DFT results

1. Lu₅ZrMnCo₉Si₂ (No. 156), double counting: fixed, bands: pbesol, kelvin: 600: PBEsol+DMFT at 600 K with a fixed double counting, paramagnetic paramagnet's gap by DMFT 0.0 eV, mass enhancement by DMFT 1.67, electronic heat capacity coefficient γ by DMFT, per formula unit 78.1 mJ/(mol K²), lasting local moment by DMFT 1.75 μB, instantaneous local moment by DMFT 2.61 μB
2. Ti4Cu2O (Fd-3m), double counting: fixed, kelvin: 600: r2SCAN+DMFT at 600 K with a fixed double counting, paramagnetic paramagnet's gap by DMFT 0.0 eV, mass enhancement by DMFT 1.47, paramagnet's largest lasting local moment along one axis by DMFT 0.37 μB